Computed values

DFT-PBEsol predicts that MnCoP (space group P4/nmm) has a volume of the conventional unit cell (Z = 2) of 66.25 Å³ and a volume per atom of 11.04 Å³.

HISS predicts that Sc2ZnAl3 (space group R-3m) has a conventional cell volume (hexagonal axes) of 318.3 Å³, a number of formula units Z of 3 and a volume per atom of 17.68 Å³.

DFT-r2SCAN gives CoU2S5 (space group C2/c) a conventional cell volume (Z = 4) of 631.7 Å³ and a volume per atom of 19.74 Å³.

r2SCAN+U predicts that CdNpF$_6$ (space group Fm$\bar{3}$m) has a unit cell volume (Z = 4) of 677.1 Å³.

MACE-MPA-0 (machine-learned potential) gives IrRh$_2$NiAl$_4$ (space group Amm2) a volume of the conventional unit cell of 212.8 Å³ and a number of formula units Z of 2.

DFT-r2SCAN predicts that Zr$_6$AlO (space group R$\bar{3}$) has a volume of the unit cell (hexagonal axes, 24 atoms) of 475.2 Å³ and a volume per atom of 19.80 Å³.

HSE06+D3 predicts that Xe (space group P6$_3$/mmc) (remark: doubtful: two programs disagree under rVV10) has a cell volume V of 143.9 Å³ and a number of atoms in the cell of 2.

vdW-DF2 predicts that rock-salt EuS has a unit cell volume (8 atoms) of 217.9 Å³.

DFT (LDA) predicts that Re3V3Pt2 (space group P-6m2) has a unit-cell volume of 110.7 Å³ and a number of atoms in the cell of 8.

r2SCAN+rVV10 gives CsMnF$_4$ (space group P4/mbm) a volume of the conventional unit cell of 198.4 Å³ and a number of formula units Z of 2.

DFT-PBEsol predicts that TaMo (space group C2/m) has a volume of the conventional unit cell of 196.5 Å³ and a number of atoms in the cell of 12.

DFT-r2SCAN predicts that Al4C2SeS (space group I-4) has a cell volume of 252.6 Å³ and a number of formula units Z of 2.

SevenNet-0+D3(BJ) (machine-learned potential) predicts that SrCaCdAsP (space group Cmc2$_1$) has a unit-cell volume (20 atoms) of 500.1 Å³.

r2SCAN+SOC predicts that LaAuZn$_2$Sn (space group I4mm) has a unit-cell volume (Z = 2) of 220.1 Å³ and a volume per atom of 22.01 Å³.

PET-OMAD-S (machine-learned potential) gives In$_3$AlGa$_2$P$_6$ (space group P31m) a unit-cell volume (Z = 1) of 273.3 Å³.

DFT-PBEsol predicts that ZrIrZnIn (space group F$\bar{4}$3m) has a cell volume V (16 atoms) of 272.4 Å³.

PET-MAD-S 1.6+D3(BJ) (machine-learned potential) predicts that HfZrF$_8$ (space group C222) has a unit cell volume of 240.7 Å³ and a number of formula units Z of 2.

DFT-r2SCAN gives HfPtS$_4$ (space group I4$_1$md) a volume of the conventional unit cell of 492.0 Å³ and a number of atoms in the cell of 24.

r2SCAN+rVV10 gives Sc2S5 (space group P-1) a unit cell volume of 482.2 Å³ and a number of atoms in the cell of 21.

r2SCAN+rVV10 predicts that ScSn$_2$NbO$_6$ (space group P$\bar{3}$1c) has a unit-cell volume (Z = 2) of 328.6 Å³.

DFT-PBEsol predicts that CoSi$_2$ (space group I4/mcm) has a volume of the unit cell (Z = 4) of 141.8 Å³.

r2SCAN+U+rVV10 gives FeAsO$_3$(SO$_4$) (space group P$\bar{3}$) a volume of the unit cell of 222.8 Å³ and a number of atoms in the cell of 20.

DFT-PBEsol predicts that Cd$_4$S$_3$Se (space group Pmc2$_1$) has a conventional cell volume of 410.1 Å³ and a number of atoms in the cell of 16.

DFT-PBEsol predicts that Au2SiTe4 (space group I-42m) has a cell volume V of 401.8 Å³ and a number of atoms in the cell of 14.